DFT results

According to RPA@r²SCAN, intermetallic Nb<sub>4</sub>TaW in P2/m, #10 (remark: doubtful: it includes the strain energy of another functional's geometry) has an E<sub>mix</sub> (ref. Nb<sub>2</sub>W and Nb<sub>2</sub>Ta, both I4/mmm) of 11.39 meV atom⁻¹.